[GGA-PBEsol] niobium molybdenum oxide NbMoO5 (No. 38): volume of the unit cell (14 atoms) = 187.1 Å³
[GGA-PBE] B2AlN3 (No. 156): cell volume V (6 atoms) = 45.08 Å³, volume per atom = 7.513 Å³
[GGA-PBEsol] Ba2CrTaO6 (Fm-3m) (remark: not the ground state): conventional cell volume (40 atoms) = 510.9 Å³
[MACE-MPA-0 (machine-learned potential)] Al4GeO8 (No. 12): volume of the conventional unit cell (Z = 2) = 265.5 Å³, volume per atom = 10.21 Å³
[MACE-MPA-0 (machine-learned potential)] Bi3SbO2S4 (No. 8) (remark: doubtful: it relaxed to a cell whose proportions differ from the given one's by over 8%): cell volume V = 472.0 Å³, number of formula units Z = 2, volume per atom = 23.60 Å³
[r²SCAN] GaInCuAgS4 (No. 82): unit-cell volume = 341.6 Å³, number of atoms in the cell = 16
[DFT-LDA] lanthanum yttrium aluminum oxide La2YAlO6 (No. 148): volume of the unit cell (hexagonal axes, Z = 3) = 376.6 Å³, volume per atom = 12.55 Å³
[GGA-PBEsol] niobium palladium selenide Nb2PdSe6 (No. 12): conventional cell volume = 389.3 Å³, number of atoms in the cell = 18, volume per atom = 21.63 Å³